Calculated properties

Task: estimate the TPSS result for InGa in Fd-3m, No. 227.
Answer: unit-cell volume 360.4 Å³ and number of formula units Z 8

Q: What does EAM (force field) give for TiAu4 in I4/m?
A: The unit-cell volume is 174.2 Å³ and the number of formula units Z is 2.

Q: What does r²SCAN give for Cs5PtAu3 in P63/mmc, No. 194?
A: The unit-cell volume (18 atoms) is 707.9 Å³.

Q: What does r²SCAN give for GaAlN2 in P3m1, No. 156?
A: The unit-cell volume is 44.32 Å³, the number of atoms in the cell is 4 and the volume per atom is 11.08 Å³.

Task: estimate the r²SCAN result for RbPaCl6 in F-43m, No. 216.
Answer: unit-cell volume 1140 Å³, number of formula units Z 4 and volume per atom 35.63 Å³

Task: estimate the r²SCAN result for TiTa2CO2 in Pm.
Answer: unit-cell volume (Z = 1) 67.68 Å³

Task: estimate the LDA result for Sr2NI (strontium nitride iodide) in R-3m, No. 166.
Answer: unit-cell volume (hexagonal axes, 12 atoms) 302.7 Å³ and volume per atom 25.23 Å³

Task: estimate the PET-MAD-S 1.6 (machine-learned potential) result for Si2GeSn in Pm, No. 6.
Answer: unit-cell volume 193.8 Å³ and number of formula units Z 2